{"formula": "tetragonal VIr", "xc": "DFT (PBE)", "unit cell volume [Å³]": 27.82, "number of formula units Z": 1}
{"formula": "rhombohedral Na6OBr4", "sg": "R-3c, no. 167", "xc": "DFT (r2SCAN)", "cell volume (hexagonal axes) [Å³]": 1562, "number of formula units Z": 6}
{"formula": "schneiderhöhnite (Fe4As5O13)", "xc": "DFT (r2SCAN)", "remark": "not the ground state", "cell volume V [Å³]": 593.9, "number of formula units Z": 2}
{"formula": "orthorhombic hafnium zirconium boride (HfZrB2)", "sg": "Amm2, no. 38", "xc": "PET-OMAD-S (machine-learned potential)", "cell volume [Å³]": 103.5, "number of atoms in the cell": 8, "volume per atom [Å³]": 12.93}
{"formula": "rhombohedral CdZnSi2O6", "sg": "R3, no. 146", "xc": "SevenNet-l3i5 (machine-learned potential)", "volume of the unit cell (hexagonal axes) [Å³]": 318.0, "number of formula units Z": 3}
{"formula": "triclinic thallium mercury sulfide (Tl2HgS2)", "sg": "P-1, no. 2", "xc": "r2SCAN+rVV10", "unit cell volume (Z = 1) [Å³]": 139.1, "volume per atom [Å³]": 27.82}
{"formula": "orthorhombic CoIrNiAl intermetallic", "sg": "Pmmm, no. 47", "xc": "PET-OMat-S (machine-learned potential)", "volume of the conventional unit cell (Z = 1) [Å³]": 49.54}
{"formula": "MnCl2", "sg": "R-3m", "xc": "DFT (PBE)", "cell volume (hexagonal axes) [Å³]": 240.5, "number of formula units Z": 3, "volume per atom [Å³]": 26.72}
{"formula": "LiSc3C", "sg": "Pm-3m", "xc": "DFT (r2SCAN)", "unit cell volume (Z = 1) [Å³]": 96.80}
{"formula": "tetragonal K2TeBr4I2", "sg": "I4/mmm, no. 139", "xc": "DFT (PBEsol)", "cell volume V (Z = 2) [Å³]": 651.4, "volume per atom [Å³]": 36.19}
{"formula": "tetragonal calcium silver gallium germanide (Ca2AgGa3Ge4)", "sg": "P-4m2, no. 115", "xc": "DFT (r2SCAN)", "cell volume (10 atoms) [Å³]": 207.5, "volume per atom [Å³]": 20.75}
{"formula": "trigonal beryllium antimonide (Be3Sb2)", "sg": "P-3m1, no. 164", "xc": "rSCAN", "cell volume [Å³]": 86.17, "number of atoms in the cell": 5}